First-principles data

* KSn2Se2S2 in P1: LC-ωPBE (remark: doubtful: it includes the strain energy of another functional's geometry) energy relative to the composition-weighted average of KSn2Se4 and KSn2S4 in their Cm forms 4.251 meV per atom